Q: What does MACE-MPA-0 (machine-learned potential) give for YPdAs [No. 186]?
A: The formation energy from the elements is -1.2 eV per atom.

Task: estimate the RPA+ on HSE06's orbitals result for Au migration by the interstitial mechanism in SiC (4H, charge -1) (remark: this method missed its lab check).
Answer: energy barrier for diffusion within the (0 0 1) plane 1.59 eV

Q: What does r2SCAN meta-GGA give for Pd4CuH2 [No. 71]?
A: The formation energy from the elements is -0.1 eV per atom.

Q: What does HSE06 hybrid DFT give for Zr7Sn16TcO47F [No. 8]?
A: The calculated electronic band gap is 2.4 eV.